Simulation summary

At the PET-OMat-S (machine-learned potential) level, hcp Au shows a cell volume of 35.95 Å³ and a number of atoms in the cell of 2.
According to r2SCAN, CdZnSi2P4 in I-4 has a cell volume of 321.1 Å³ and a number of atoms in the cell of 16.
According to LDA, MgGe2SnTe5 in P3m1 has a cell volume (9 atoms) of 239.0 Å³.
According to PBEsol, 2H-ZnS has a cell volume of 76.68 Å³, a number of atoms in the cell of 4 and a volume per atom of 19.17 Å³.
At the r2SCAN+rVV10 level, Cs₆OTe in R3̄m shows a cell volume (hexagonal axes, 48 atoms) of 2664 Å³ and a volume per atom of 55.49 Å³.
According to r2SCAN, LuVO3 in Cc has a cell volume (Z = 4) of 228.6 Å³ and a volume per atom of 11.43 Å³.
At the r2SCAN level, CuRh₂Al₄ in Cmmm shows a cell volume of 202.6 Å³ and a number of formula units Z of 2.
At the r2SCAN level, BaWN₃ in C2/m shows a cell volume (Z = 4) of 337.6 Å³.